First-principles data

## orthorhombic YMnInS<sub>3</sub> (Pnma, No. 62)
r2SCAN results
hole effective mass along the c axis: 2.0 mₑ
b-axis hole mass m<sub>h</sub>,b: 2.1 mₑ
m<sub>h</sub>* (∥ a): 3.9 mₑ

## KMo3Te3 (P63/m), (10-10) surface
r2SCAN+rVV10 results
surface energy γ: 0.3 J/m²

## tetragonal W<sub>2</sub>Al<sub>5</sub> (P4/mbm, No. 127)
r2SCAN results
density of states at the Fermi energy: 0.41 per eV per atom

## Zr3Sn2S8 (C2/m)
r2SCAN+rVV10 results
V<sub>zz</sub>(Sn): 3.89 ×10²¹ V/m²
quadrupole asymmetry parameter for tin: 0.96

## tetragonal Sr<sub>2</sub>MgCu<sub>4</sub>Si<sub>3</sub> (P-4m2, No. 115)
r2SCAN results
average volume per atom: 18 A^3/atom

## Rb2MoWCl12 (R-3m), +4.5% biaxial strain in the (0001) plane, other dimensions held
r2SCAN results
magnetic moment per atom: 0.1 μB/atom

## amorphous Al3O3N, La on Al's site, mean over sites
HSE06 results
remark: this method missed its lab check in oxides; a learned potential made the glass; only 1 of 6 sites gave a value
vertical defect level above E<sub>v</sub>, charge state 0 to -1: 5.43 eV
energy separation from the vertical 0 → -1 level up to the conduction band edge: -0.77 eV

## orthorhombic Mo<sub>2</sub>SiP (Imm2, No. 44)
r2SCAN results
average volume per atom: 15 A^3/atom